DFT results

Ca1 S2 [C2/c] by MACE-MPA-0 (machine-learned potential) -> volume of the unit cell (Z = 4) 272.2 Å³
Al2 Au12 Ca5 [C2/m] by r²SCAN -> unit cell volume 792.7 Å³, number of formula units Z 2
Cu2 Pd3 Sr1 [P6/mmm] by r2SCAN+rVV10 -> conventional cell volume 103.1 Å³, number of formula units Z 1
Ge4 Hf1 Ta1 [C2/m] by HISS -> cell volume (12 atoms) 201.5 Å³
Pd6Pt3Sn [P21/m] by r²SCAN -> cell volume 309.8 Å³, number of atoms in the cell 20
Ti3Pt3Ge2Si [P3m1] by PET-OMat-S (machine-learned potential) -> volume of the conventional unit cell 158.6 Å³, number of atoms in the cell 9, volume per atom 17.62 Å³
Al4 Co1 Cu4 Ir1 Pt2 Zr4 [I-42m] by r2SCAN+rVV10 -> unit cell volume 488.5 Å³, number of atoms in the cell 32
Au1 Bi1 Te1 [C2/c] by r²SCAN -> cell volume (Z = 8) 708.6 Å³, volume per atom 29.52 Å³
Mn1 O4 V1 [Cmmm] by GGA-PBEsol -> volume of the conventional unit cell (Z = 2) 111.9 Å³
La2Zn3Ga4Sn [P-4m2] by r²SCAN -> cell volume 206.2 Å³, number of atoms in the cell 10, volume per atom 20.62 Å³
In1 Te2 Tl1 [P42/mmc] by GGA-PBE -> volume of the conventional unit cell 291.1 Å³, number of atoms in the cell 8
rutile-type RuO2 by B3LYP -> unit cell volume 64.62 Å³, number of atoms in the cell 6, volume per atom 10.77 Å³